Calculated properties

- HfCu2Zn3 (P6/mmm): DFT-r2SCAN atomic volume 14.3 A^3/atom
- NdZnAl (P-62m): v2-sregTM calculated VBM–CBM gap 0.00 eV
- monoclinic InSe (C2/m): r²SCAN+rVV10 average Bader volume of In 22.7 Å3, average Bader volume of Se 30.6 Å3
- orthorhombic MgGeN2(010) surface (Pna2_1): r²SCAN+rVV10 surface energy per unit area 2.06 J/m2
- Na2PdBr5 (Cmcm): r²SCAN+rVV10 wavelength at the reflectance minimum 410 nm, dip reflectivity R_dip 8 %
- Mg8Ir2Au (C2/m): DFT-r2SCAN n(Ir 5d) per atom summed over filled states 8.8, occupied Ir 5d band centre relative to E_F -2.23 eV, n(Au 5d) per atom summed over filled states 9.8, occupied Au 5d band centre relative to E_F -5.14 eV
- Ba4CaCu2O6(CO3) (Amm2): r²SCAN+U E_hull 9 meV atom⁻¹, ρ 5.32 g/cm^3
- FeCo2B (Pnma), (210) surface: DFT-r2SCAN work function 4.36 eV